r²SCAN+U gives Mg2VO3 [P21/m] a total magnetic moment per atom of 0.0 μ_B/atom.
HSE06 hybrid DFT predicts that Sr2Sn(OH)8 [P21/c] has a theoretical VBM–CBM gap of 5.8 eV.